PET-OMat-S+D3(BJ) (machine-learned potential) predicts that LaLuO₃ (P2₁/m) has a unit cell volume (10 atoms) of 142.3 Å³.

r2SCAN+SOC gives HfZr₂RuN₄ (P6̄m2) a unit cell volume of 91.65 Å³, a number of atoms in the cell of 8 and a volume per atom of 11.46 Å³.

PET-MAD-S 1.6 (machine-learned potential) predicts that C₂GeSi (P3m1) has a unit cell volume of 97.39 Å³ and a number of formula units Z of 2.

r2SCAN+rVV10 predicts that InSnBr₄Cl (C2/m) has a unit cell volume (28 atoms) of 1068 Å³.

DFT (r2SCAN) predicts that ScRh₄In₃ (R3̄m) has a unit cell volume (hexagonal axes) of 393.5 Å³ and a number of atoms in the cell of 24.

r2SCAN+rVV10 predicts that RhSeF (P3m1) has a unit cell volume of 48.24 Å³ and a number of atoms in the cell of 3.

r2SCAN+D3(BJ) predicts that HfTiSnS₆ (R3) has a unit cell volume (hexagonal axes, Z = 3) of 585.7 Å³ and a volume per atom of 21.69 Å³.

DFT (PBE) gives Mn₂₁In₂B₆ (Fm3̄m) a unit cell volume (Z = 4) of 1227 Å³.

DFT (r2SCAN) gives LiSr2AuO4 (P4/mmm) a unit cell volume of 111.3 Å³ and a number of formula units Z of 1.

hybrid DFT (HSE06) predicts that V4GaSnC2 (P-6m2) has a unit cell volume (8 atoms) of 98.56 Å³.

DFT (r2SCAN) predicts that B2 RbI has a unit cell volume of 87.11 Å³ and a number of atoms in the cell of 2.

DFT (r2SCAN) gives NaRhSi (P4/nmm) a unit cell volume (6 atoms) of 110.2 Å³.

DFT (r2SCAN) predicts that Th₂AsS (P6₃/mmc) has a unit cell volume of 205.0 Å³ and a number of atoms in the cell of 8.

DFT (PBEsol) gives Pb₃Zr₂S₇ (I4/mmm) a unit cell volume of 586.6 Å³ and a number of formula units Z of 2.

hybrid DFT (HSE06) predicts that ScBiO₄ (P2/c) has a unit cell volume (Z = 2) of 149.9 Å³ and a volume per atom of 12.49 Å³.

DFT (r2SCAN) gives NiNb₂N₄ (Pmc2₁) a unit cell volume (14 atoms) of 156.8 Å³.

MACE-MPA-0 (machine-learned potential) predicts that brizziite (NaSbO₃) has a unit cell volume (hexagonal axes) of 400.8 Å³ and a number of formula units Z of 6.

vdW-DF3-opt1 gives Ta₂GaC (R3̄m) a unit cell volume (hexagonal axes, Z = 3) of 170.7 Å³.

DFT (r2SCAN) predicts that AgYF₄ (I4/mcm) has a unit cell volume of 345.8 Å³, a number of atoms in the cell of 24 and a volume per atom of 14.41 Å³.

hybrid DFT (HSE06) gives La₂ScAlO₆ (P6̄m2) a unit cell volume (10 atoms) of 174.9 Å³.

DFT (r2SCAN) predicts that FeCo₂Ir (P4/mmm) has a unit cell volume of 49.20 Å³, a number of formula units Z of 1 and a volume per atom of 12.30 Å³.

DFT (LDA) predicts that ordered PtPdGe₀.₅Si₁.₅ (Pm) has a unit cell volume (8 atoms) of 118.9 Å³ and a volume per atom of 14.87 Å³.

DFT (LDA) predicts that Hf2SnS4Se2 (P3m1) has a unit cell volume (Z = 1) of 198.3 Å³ and a volume per atom of 22.04 Å³.

DFT (r2SCAN) predicts that Ba3(PSe4)(PO4) (P-1) has a unit cell volume (Z = 2) of 601.1 Å³.

DFT (PBEsol) gives L10 PdCd a unit cell volume of 33.11 Å³ and a number of atoms in the cell of 2.

hybrid DFT (HSE06) gives V4Co3Ru (Im-3m) a unit cell volume (Z = 2) of 200.4 Å³.

DFT (PBE) gives LaRh₃Ga₂ (P6/mmm) a unit cell volume of 107.3 Å³ and a number of atoms in the cell of 6.

PET-OMat-S (machine-learned potential) predicts that Ti2Nb (P-3m1) has a unit cell volume of 106.8 Å³ and a number of atoms in the cell of 6.

rVV10 predicts that C₁₆F₈I₂ (P2₁/c) has a unit cell volume (Z = 2) of 768.3 Å³.

r2SCAN+rVV10 gives LiBeP (P4/nmm) a unit cell volume (6 atoms) of 77.64 Å³.

DFT (r2SCAN) gives Rh₁₆NbW₇O₄₈ (Fmmm) a unit cell volume (Z = 4) of 3110 Å³.

PET-OMAD-S (machine-learned potential) gives ZnN2H4S (P21) a unit cell volume (16 atoms) of 158.7 Å³.